- FeCo3Pd4Ni6 (Pm): r²SCAN+rVV10 unit cell volume (Z = 1) 168.6 Å³
- tetragonal ZrVC2 (P4/mmm): DFT-PBEsol unit cell volume (Z = 1) 43.24 Å³